Computed values

barium manganese cadmium antimonide (Ba3Mn2Cd4Sb6) (#164) | r2SCAN+rVV10 | unit-cell volume: 471.3 Å³ | number of formula units Z: 1